tetragonal Ag2MgSiTe4 (space group I-42m, #121); G0W0@r²SCAN; G0W0 Fermi surface complexity factor for electrons 0.9; G0W0 electron effective mass along the lightest direction 0.17 m0; G0W0 electron effective mass along the heaviest direction 0.18 m0; assured G₀W₀ conduction-band complexity factor 0.9; assured DOS mass md* for electrons from G₀W₀ 0.16 m0
tetragonal LaCdO2Br (space group I4mm, #107); SG4 (remark: doubtful); ⟨ε∞⟩ 4.517; static refractive index n(0) averaged over directions 2.125
monoclinic CuMgP4O12 (space group C2/c, #15); r2SCAN; distance to the convex hull 4 meV atom⁻¹; cohesive energy Ec 5.24 eV per atom; crystallographic density Dx 3.20 g/cm3
Pm-3m NiAl(110) on Fm-3m Li2Te(111); r²SCAN+rVV10; shortest nearest-neighbour distance across the interface 2.54 Å; interface dipole 1.26 eV